crystal & space group & case & functional & remark & transition level above valence band (+1/-3) [eV] & transition level below conduction band (+1/-3) [eV] \\
\hline
cubic ordered In0.875Ga0.125P & F-43m & In vacancy defect, site 4a at 0 0 0 & HSE06 & further charges may be stable & 1.23 & 0.18 \\